Compound  Space group  Method  Result
ordered Sn1.5Si1.5N4  Pm, no. 6  PET-OMAD-S (machine-learned potential)  cell volume V 185.1 Å³; number of atoms in the cell 14; volume per atom 13.22 Å³
NbWS2Se2  P-6m2, no. 187  PBE+D3(BJ)  cell volume V 114.8 Å³; number of atoms in the cell 6